Co6 Ga1 Y12 (Im-3); DFT-r2SCAN; elastic constant (C11): 94.4 GPa; elastic constant (C12): 31.2 GPa; elastic constant (C44): 31.0 GPa
In1 Li2 Sr3 (P-3m1); DFT-r2SCAN; colour CIELAB (L*): 75; colour CIELAB (a*): -5; colour CIELAB (b*): -6; colour CIELAB (C*): 8
Cu3 Ge1 S4 (I-42m); r²SCAN, from the Fermi surface; mean plasma frequency: 2.90 eV
Hf1 Nb4 S8 (P6_3/mmc); DFT-r2SCAN; field gradient Vzz (Hf): -22.3 ×10²¹ V/m²; field gradient's asymmetry (Hf): 0.00; quadrupole coupling size (Hf): 1814 MHz; highest NQR line (Hf): 389 MHz
TiZn12 (I4/mmm); DFT-r2SCAN (remark: metallic, and in good metals electrons carry most of the heat); bulk over shear modulus: 1.74; longitudinal sound speed: 4.92 km/s; transverse sound speed: 2.80 km/s; mean sound speed: 3.12 km/s; Debye temperature: 382 K; minimum lattice thermal conductivity: 0.99 W/(m K)
YAuIn5 (P4/mmm); DFT-PBEsol; formation energy: -0.33 eV per atom
Ge1 Sc2 Te4 (C2/m), positive charge carriers (holes); r²SCAN + SOC (remark: The undoped crystal's own electrons and holes change the coefficient by 10 μV/K or more up to 10¹⁹ per cm³ at 600 K and up to 10²⁰ at 900 K, and the second set's often at heavier doping and lower temperature too. Those values, of which some even have their sign reversed, hang on the gap, and on giving electrons and holes the same relaxation time. r2SCAN usually makes a gap too narrow. HSE06 gives these bands a gap of 0.66 eV); highest power factor over relaxation time (300 K): 7.2 ×10¹⁰ W/(m K² s); highest power factor over relaxation time (600 K): 23 ×10¹⁰ W/(m K² s); highest power factor over relaxation time (900 K): 40 ×10¹⁰ W/(m K² s)
La1 O5 Sc1 Sr2 (P2_1); DFT-r2SCAN; formation energy: -3.41 eV per atom
strontium nitrate (Pa-3), Li interstitial (Li_i); r²SCAN with HSE06 band edges (remark: further charges may be stable); unpaired electrons (charge +1): 0.00; unpaired electrons (charge 0): 1
HfZnPN (R-3m); DFT-r2SCAN; bulk over shear modulus: 2.14; longitudinal sound speed: 5.18 km/s; transverse sound speed: 2.78 km/s; mean sound speed: 3.10 km/s; Debye temperature: 376 K; minimum lattice thermal conductivity: 0.99 W/(m K)
GaAsO3 (P6322); r²SCAN+rVV10; shear modulus: 30 GPa; Young's modulus: 77 GPa
MgGeAsP (I212121); DFT-PBEsol (remark: doubtful); mean electronic relative permittivity: 10.84; long-wavelength refractive index (mean over directions): 3.292
Ca1 Cu1 H1 P1 (P6_3mc); MS0; computed band gap: 0.00 eV
ordered TlSr0.5Ca0.5Cl3 (R3); r²SCAN+rVV10; energy above hull: 47 meV/atom; cohesive energy: 3.85 eV/atom; density: 4.02 g/cm³; formation energy with spin-orbit coupling: -2.138 eV/atom
potassium octafluorotantalate (P6_3mc), Ta 4f core electrons, reference: tantalum, in space group 229; DFT-r2SCAN; binding energy from the valence band top: 26.28 eV; initial state part of the shift: 1.59 eV
Al1 B1 Li2 Se4 (I-4); PET-OMAD-S+D3(BJ) (machine-learned potential) (remark: without LO-TO splitting); highest zone-center phonon: 587 cm⁻¹